C49-titanium disilicide(001) surface, 7.1 Å thick film
functional: GGA-PBE
remark: doubtful: it includes the strain energy of another functional's geometry
surface energy: 1.6 J/m²

K1 Li1 Te1 [#129], carriers: electrons
functional: full matrix elements in PBEsol, on HSE06's bands
electron mobility from full matrix elements: 110 cm²/(V s)

F2 Mg3 O3 Zn1 [#156]
functional: HSE
calculated least direct gap: 5.40 eV

BaMg5Bi4 [P-3m1]
functional: r²SCAN
magnetic moment: 0.0 μB per atom

Cr1 Fe2 Na3 O6 [#12]
functional: r2SCAN+U
volume: 10 Å³ per atom

ordered Sn0.875Si0.125 [#215]
functional: LAK
remark: doubtful: it includes the strain energy of another functional's geometry
formation energy: 0.1 eV per atom

Rh1 Te3 [#12], wavelength: 633, thickness: 10
functional: r2SCAN, from the optical spectrum
plasma energy of the free electrons: 3.25 eV

Al4 C5 Y3 [#194]
functional: r²SCAN
calculated band gap: 0.0 eV

CsHfF5 [Pnma]
functional: r²SCAN
density: 4.99 g/cm³
energy above competing phases: 49 meV/atom
cohesive energy: 5.45 eV/atom

Na2LiPr3Cl12 [P1]
functional: r2SCAN+rVV10
formation energy: -2.5 eV per atom

ordered AlTe0.5Se0.5 [#160], freestanding sheet, layer number N = 1
functional: MACE-MPA-0+D3(BJ) (machine-learned potential)
cleavage energy: 0.2 J/m²

Ag3 As2 K3 [#166]
functional: a calculation of effective masses (r2SCAN on HSE06's structure, without spin-orbit coupling)
hole mass in the lightest direction: 0.87 mₑ
hole mass in the heaviest direction: 1.87 mₑ
holes' distance to the next band at their edge: 0.00 eV
electrons' least distance to the next band, among the states near their edge: 0.71 eV
holes' least distance to the next band, among the states near their edge: 0.00 eV
mean mass of the heavier carrier in r2SCAN: 1.06 mₑ

B2AsSb [R3m], +1.5% uniaxial strain along [0001]
functional: PBEsol on HSE06 bands + SOC
electron mobility at 300 K (mean over directions): 628.8 cm²/(V s)
electron mobility at 300 K (along the stress): 708.2 cm²/(V s)
electron mobility at 300 K (across the stress, on average): 589.1 cm²/(V s)
hole mobility at 300 K (mean over directions): 3286 cm²/(V s)
hole mobility at 300 K (along the stress): 1206 cm²/(V s)
hole mobility at 300 K (across the stress, on average): 4326 cm²/(V s)

shandite Ni3Sn2S2
functional: r2SCAN+rVV10
formation energy: -0.4 eV per atom

Mo1 Zn9 [#164]
functional: r²SCAN
density: 7.98 g/cm³
energy above competing phases: 36 meV/atom
cohesive energy: 1.88 eV/atom
states at Fermi level: 0.23 per eV per atom

ordered Mg0.5Cd0.25Hg0.25Te [#8]
functional: GGA-PBE
formation energy: -0.6 eV per atom